DFT results

When AgBrCl (space group P21/m, monoclinic) (-1% [010] uniaxial strain) is calculated with r2SCAN+D3(BJ), the maximum distance from Cl to its first-shell neighbors is 2.476 Å and the mean transverse normal strain is 0.378 %.